Calculated properties

## Sn5Se5S in C2/m, (100) surface, 12.2 Å film
WC results
remark: doubtful: it includes the strain energy of another functional's geometry
surface energy γ: 0.63 J/m2

## Nb2Te3 (niobium telluride) in P21/m, monoclinic, (010) surface, 8.9 Å film
r2SCAN+D3(BJ)-ATM results
remark: doubtful: it includes the strain energy of another functional's geometry
surface energy γ: 0.86 J/m2

## Rb2CdPb in Cmcm, (110) surface
r2SCAN+rVV10 results
surface energy γ: 0.32 J/m2

## La2Ga4O9 in Pbam, (121) surface
r2SCAN results
remark: perhaps lowered by a distortion
surface energy γ: 0.97 J/m2